DFT results

V3S4 in P6_3/m, #176 / r²SCAN / unit cell volume (Z = 2) 231.4 Å³
WIr in P4/mmm, #123 / GGA-PBEsol / unit cell volume (Z = 1) 29.44 Å³ / volume per atom 14.72 Å³
KCu8Se8 in P-3m1, #164 / r2SCAN+rVV10 / unit cell volume 341.0 Å³ / number of atoms in the cell 17
In3P2Sb in Imm2, #44 / GGA-PBEsol / unit cell volume (12 atoms) 337.1 Å³